DFT results

Pt3Sn (111) on KCl (001) by r2SCAN+rVV10 (remark: this method failed a lab check: a work of adhesion's change between two substrates) => work of separation (WoS) 0.40 J m⁻², work of adhesion (capped at twice the metal surface energy) 0.40 J m⁻², equilibrium contact angle 140 °
I4/mmm XeF2(101) on Fm-3m Xe(100) by r2SCAN+rVV10 => work of interfacial separation 0.118 J m⁻², shortest film–substrate distance 3.28 Å, interfacial dipole shift 0.0606 eV
bcc Li (110)/CsCl-type YbPd (110) junction, coincidence cell 2 by r2SCAN+rVV10 => work of interfacial separation 1.50 J m⁻², shortest film–substrate distance 2.61 Å, contact potential difference V_CPD 0.108 eV
tetragonal BaO2 (110)/TiO2 (110) [P4_2/mnm] junction by r2SCAN+rVV10 => work of interfacial separation 0.508 J m⁻², shortest film–substrate distance 2.75 Å, interfacial dipole shift -1.79 eV
Ag (111) on B-ended ScB2 (0001) by r2SCAN+rVV10 => work of separation (WoS) 2.89 J m⁻², work of adhesion (capped at twice the metal surface energy) 2.48 J m⁻², equilibrium contact angle 0 °, interface spacing 2.13 Å
M-LiTa3O8 (110)/tetragonal CuGaS2 (110) junction by r2SCAN+rVV10 => work of interfacial separation 0.570 J m⁻², shortest film–substrate distance 1.94 Å, interfacial dipole shift -1.75 eV
Na (110) on N-ended Ta2N (11−21) by r2SCAN+rVV10 => work of separation (WoS) 0.89 J m⁻², work of adhesion (capped at twice the metal surface energy) 0.53 J m⁻², equilibrium contact angle 0 °, interface spacing 1.81 Å
cubic Ir (111)/orthorhombic NiGe (011) junction, coincidence cell 3 by r2SCAN+rVV10 => work of interfacial separation 3.03 J m⁻², shortest film–substrate distance 2.36 Å, contact potential difference V_CPD 0.837 eV
γ′-Cu3Al (001)/TiSi2 (010) [Fddd] junction by r2SCAN+rVV10 => work of interfacial separation 3.32 J m⁻², shortest film–substrate distance 2.26 Å, contact potential difference V_CPD 0.0741 eV
Au(111) on TaC(001) (rock salt structure) by r2SCAN+rVV10 => work of separation (WoS) 1.80 J m⁻², work of adhesion (capped at twice the metal surface energy) 1.80 J m⁻², interface spacing 2.70 Å
rhombohedral Al2O3 (01-12)/orthorhombic BeSiN2 (010) junction by r2SCAN+rVV10 => work of interfacial separation 3.45 J m⁻², shortest film–substrate distance 1.68 Å, interfacial dipole shift -1.15 eV
cubic ScSe (100)/hexagonal Zr (0001) junction by r2SCAN+rVV10 => work of interfacial separation 2.08 J m⁻², shortest film–substrate distance 2.82 Å, contact potential difference V_CPD -1.36 eV
Fdd2 PtF4(010) on Fd-3m Si(100), fit 2 by r2SCAN+rVV10 => work of interfacial separation 3.94 J m⁻², shortest film–substrate distance 1.59 Å, interfacial dipole shift 4.08 eV
In (101) on LaAlO3 (10−10) by r2SCAN+rVV10 (remark: this method failed a lab check: a work of adhesion's change between two substrates) => work of separation (WoS) 0.69 J m⁻², work of adhesion (capped at twice the metal surface energy) 0.69 J m⁻²
WC-type ZrTe (11-20)/rhombohedral Bi2Te3 (0001) junction by r2SCAN+rVV10 (remark: this method failed a lab check: work of separation) => work of interfacial separation 0.82 J m⁻²
CuZn (110) on B-ended ReB2 (0001) by r2SCAN+rVV10 => work of separation (WoS) 2.24 J m⁻², work of adhesion (capped at twice the metal surface energy) 2.24 J m⁻², equilibrium contact angle 67 °, interface spacing 1.81 Å